Computed values

[r2SCAN+rVV10] a-Te42As32Se26 (remark: a learned potential made the glass; this method failed its lab check; its conductivities tend to be low): AF thermal conductivity at room temperature = 0.131 W/mK, thermal diffusivity at room temperature = 0.105 mm²/s
[r2SCAN+rVV10] a-Se38Ge31Sb31 (remark: a learned potential made the glass; this method failed its lab check; its conductivities tend to be low): AF thermal conductivity at room temperature = 0.165 W/mK, thermal diffusivity at room temperature = 0.120 mm²/s
[r2SCAN+rVV10] a-BaO-Al2O3-HfO2 (30.3 mol% HfO2 and 21.2 mol% Al2O3, balance BaO) (remark: a learned potential made the glass; this method failed its lab check; its conductivities tend to be low): AF thermal conductivity at room temperature = 0.536 W/mK, thermal diffusivity at room temperature = 0.279 mm²/s
[r2SCAN+rVV10] a-HfO2-SiO2-Al2O3 (38.3 mol% SiO2 and 9.3 mol% Al2O3, balance HfO2) (remark: a learned potential made the glass; this method failed its lab check; its conductivities tend to be low): AF thermal conductivity at room temperature = 0.700 W/mK, thermal diffusivity at room temperature = 0.311 mm²/s
[r2SCAN+rVV10] amorphous Al2O3-doped ZrO2 (5.3 mol% Al2O3) (remark: a learned potential made the glass; this method failed its lab check; its conductivities tend to be low): AF thermal conductivity at room temperature = 1.04 W/mK, thermal diffusivity at room temperature = 0.416 mm²/s
[r2SCAN+rVV10] amorphous Hf40Ta23Te37 oxide (remark: a learned potential made the glass; this method failed its lab check; its conductivities tend to be low): AF thermal conductivity at room temperature = 0.610 W/mK, thermal diffusivity at room temperature = 0.274 mm²/s
[r2SCAN+rVV10] amorphous Si72Ti16Al12 oxide (remark: a learned potential made the glass; this method failed its lab check; its conductivities tend to be low): AF thermal conductivity at room temperature = 0.909 W/mK, thermal diffusivity at room temperature = 0.504 mm²/s
[r2SCAN+rVV10] a-Te50Se45As5 (remark: a learned potential made the glass; this method failed its lab check; its conductivities tend to be low): AF thermal conductivity at room temperature = 0.142 W/mK, thermal diffusivity at room temperature = 0.117 mm²/s
[r2SCAN+rVV10] amorphous SiO2/La2O3-doped Al2O3 (14.8 mol% SiO2 and 7.4 mol% La2O3) (remark: a learned potential made the glass; this method failed its lab check; its conductivities tend to be low): AF thermal conductivity at room temperature = 1.26 W/mK, thermal diffusivity at room temperature = 0.533 mm²/s
[r2SCAN+rVV10] a-S36Se33Ge31 (remark: a learned potential made the glass; this method failed its lab check; its conductivities tend to be low): AF thermal conductivity at room temperature = 0.162 W/mK, thermal diffusivity at room temperature = 0.129 mm²/s
[r2SCAN+rVV10] amorphous Al72Ti15Te13 oxide (remark: a learned potential made the glass; this method failed its lab check; its conductivities tend to be low): AF thermal conductivity at room temperature = 1.14 W/mK, thermal diffusivity at room temperature = 0.479 mm²/s
[r2SCAN+rVV10] a-Ta2O5-HfO2 (46 mol% Ta2O5, balance HfO2) (remark: a learned potential made the glass; this method failed its lab check; its conductivities tend to be low): AF thermal conductivity at room temperature = 0.710 W/mK, thermal diffusivity at room temperature = 0.308 mm²/s
[r2SCAN+rVV10] a-Si0.88Al0.12O0.5N0.96 (remark: a learned potential made the glass; this method failed its lab check; its conductivities tend to be low): AF thermal conductivity at room temperature = 1.31 W/mK, thermal diffusivity at room temperature = 0.632 mm²/s
[r2SCAN+rVV10] a-Se50Sb35Ag15 (remark: a learned potential made the glass; this method failed its lab check; its conductivities tend to be low): AF thermal conductivity at room temperature = 0.183 W/mK, thermal diffusivity at room temperature = 0.127 mm²/s
[r2SCAN+rVV10] amorphous HfO2/Ta2O5/La2O3-doped Al2O3 (11.3 mol% HfO2, 6.6 mol% Ta2O5 and 5.7 mol% La2O3) (remark: a learned potential made the glass; this method failed its lab check; its conductivities tend to be low): AF thermal conductivity at room temperature = 1.14 W/mK, thermal diffusivity at room temperature = 0.467 mm²/s
[r2SCAN+rVV10] a-Se67Ge16Si11P6 (remark: a learned potential made the glass; this method failed its lab check; its conductivities tend to be low): AF thermal conductivity at room temperature = 0.129 W/mK, thermal diffusivity at room temperature = 0.106 mm²/s
[r2SCAN+rVV10] a-Ga2O3-Bi2O3-TeO2 (30.2 mol% Ga2O3 and 28.6 mol% Bi2O3, balance TeO2) (remark: a learned potential made the glass; this method failed its lab check; its conductivities tend to be low): AF thermal conductivity at room temperature = 0.520 W/mK, thermal diffusivity at room temperature = 0.245 mm²/s
[r2SCAN+rVV10] a-TiO2-HfO2-BaO (19 mol% HfO2 and 7 mol% BaO, balance TiO2) (remark: a learned potential made the glass; this method failed its lab check; its conductivities tend to be low): AF thermal conductivity at room temperature = 0.965 W/mK, thermal diffusivity at room temperature = 0.377 mm²/s
[r2SCAN+rVV10] a-HfO2-ZrO2-Nb2O5 (20.1 mol% ZrO2 and 5.8 mol% Nb2O5, balance HfO2) (remark: a learned potential made the glass; this method failed its lab check; its conductivities tend to be low): AF thermal conductivity at room temperature = 0.892 W/mK, thermal diffusivity at room temperature = 0.352 mm²/s
[r2SCAN+rVV10] a-Hf0.74Mg0.19Al0.07O0.74N0.69 (remark: a learned potential made the glass; this method failed its lab check; its conductivities tend to be low): AF thermal conductivity at room temperature = 0.769 W/mK, thermal diffusivity at room temperature = 0.314 mm²/s
[r2SCAN+rVV10] a-Al0.56Hf0.44O0.77N0.63 (remark: a learned potential made the glass; this method failed its lab check; its conductivities tend to be low): AF thermal conductivity at room temperature = 0.853 W/mK, thermal diffusivity at room temperature = 0.350 mm²/s
[r2SCAN+rVV10] a-ZnO-Al2O3-Ga2O3-MgO (22.2 mol% Al2O3, 8.9 mol% MgO and 4.4 mol% Ga2O3, balance ZnO) (remark: a learned potential made the glass; this method failed its lab check; its conductivities tend to be low): AF thermal conductivity at room temperature = 0.855 W/mK, thermal diffusivity at room temperature = 0.336 mm²/s
[r2SCAN+rVV10] a-In0.6Ga0.35Sn0.05O1.525 (remark: a learned potential made the glass; this method failed its lab check; its conductivities tend to be low): AF thermal conductivity at room temperature = 0.795 W/mK, thermal diffusivity at room temperature = 0.311 mm²/s
[r2SCAN+rVV10] a-(CaO)0.575(Al2O3)0.277(SiO2)0.079(MgO)0.069 (remark: a learned potential made the glass; this method failed its lab check; its conductivities tend to be low): AF thermal conductivity at room temperature = 1.03 W/mK, thermal diffusivity at room temperature = 0.466 mm²/s